ε-Ti$_{2}$N [P4$_{2}$/mnm, No. 136], (110) facet
functional: DFT (r2SCAN)
adsorption energy of whole H2 in r2SCAN: -0.59 eV